Computed values

r2SCAN+rVV10 predicts that Ba4Zn5As4O3 (C2221) has a total spin moment per formula unit of 0.00 μB.